Simulation summary

Calculations on monoclinic Ag₂Cu₃F₁₀ [C2/m] with r²SCAN (remark: metallic, and in good metals electrons carry most of the heat) yield a κph,min of 0.80 W/(m K).